Computed values

Al$_2$EuSi$_2$ (P$\bar{3}$m1, no. 164) | r²SCAN | energy above hull 0.0 meV/atom | cohesive energy 4.14 eV/atom | states at Fermi level 0.33 per eV per atom | unenhanced Sommerfeld coefficient 3.90 mJ/(mol K²) | density 4.06 g/cm³
ordered SrSn$_{0.5}$Si$_{0.5}$ (Amm2, no. 38) | r²SCAN | energy above hull 41 meV/atom | cohesive energy 3.51 eV/atom | states at Fermi level 0.32 per eV per atom | unenhanced Sommerfeld coefficient 1.52 mJ/(mol K²) | density 4.26 g/cm³ | formation energy with spin-orbit coupling -0.631 eV/atom
Co$_8$Ni$_2$Pt (C2/m, no. 12) | PBEsol+DMFT | electronic heat capacity coefficient γ 219.4 mJ/(mol K²)
L21 GaNi$_2$Ta, (110) facet, 4.2 Å film | PBEsol+DMFT | electronic heat capacity coefficient γ 4.336 mJ/(mol K²)